DFT results

crystal	symmetry	functional	cell volume V (Z = 1) [Å³]	volume per atom [Å³]
Nb2Au2Hg7Pb5S4	#156	r²SCAN	499.4	24.97